With r2SCAN, we obtain for YPtZn in Pnma an average QTAIM charge of Y of 1.75 e, an average QTAIM charge of Pt of -1.81 e and an average QTAIM charge of Zn of 0.06 e.
With r2SCAN+rVV10, we obtain for C6H18AsO6P3S6 in P-1 an average QTAIM charge of C of 0.41 e, an average QTAIM charge of H of 0.06 e, an average QTAIM charge of As of 1.00 e, an average QTAIM charge of P of 2.84 e, an average QTAIM charge of O of -1.36 e and an average QTAIM charge of S of -0.83 e.
With r2SCAN, we obtain for the zinc scandium indium fluoride ZnScInF<sub>6</sub> in P312 an average QTAIM charge of Zn of 1.51 e, an average QTAIM charge of Sc of 2.24 e, an average QTAIM charge of In of 0.99 e and an average QTAIM charge of F of -0.79 e.
With r2SCAN, we obtain for the yttrium chromium gallium carbide Y<sub>2</sub>CrGaC in P4/mmm an average QTAIM charge of Y of 1.64 e, an average QTAIM charge of Cr of 0.37 e, an average QTAIM charge of Ga of -1.58 e and an average QTAIM charge of C of -2.06 e.
With r2SCAN, we obtain for Mg6Ag5Au in Cmmm an average QTAIM charge of Mg of 1.56 e, an average QTAIM charge of Ag of -1.45 e and an average QTAIM charge of Au of -2.15 e.
Calculations on intermetallic Ca<sub>6</sub>Ag<sub>5</sub>Zn in Cmmm with r2SCAN yield an average QTAIM charge of Ca of 1.33 e, an average QTAIM charge of Ag of -1.35 e and an average QTAIM charge of Zn of -1.24 e.
With r2SCAN+rVV10, we obtain for La<sub>8</sub>GeAs<sub>3</sub>Se<sub>4</sub> in R-3m an average QTAIM charge of La of 1.61 e, an average QTAIM charge of Ge of -1.89 e, an average QTAIM charge of As of -1.77 e and an average QTAIM charge of Se of -1.43 e.
With r2SCAN, we obtain for VRhIrZn in F-43m an average QTAIM charge of V of 1.32 e, an average QTAIM charge of Rh of -0.61 e, an average QTAIM charge of Ir of -1.15 e and an average QTAIM charge of Zn of 0.44 e.